DFT results

InMg3LaAs4 (P2/m) was studied in r²SCAN+rVV10, where its cell volume equals 467.1 Å³, its number of formula units Z equals 2 and its volume per atom equals 25.95 Å³.